r²SCAN run on tetragonal Zr3Co4Sn in I4/mmm finished: enthalpy of formation = -0.33 eV atom⁻¹
r²SCAN run on orthorhombic CaAlO(BO3) in Ccc2 finished: enthalpy of formation = -3.14 eV atom⁻¹
r2SCAN+D4 run on triclinic H2Cl2O5 in P1 finished: enthalpy of formation = -0.24 eV atom⁻¹
r2SCAN+rVV10 run on ScGeS3 in C2/m finished: enthalpy of formation = -1.24 eV atom⁻¹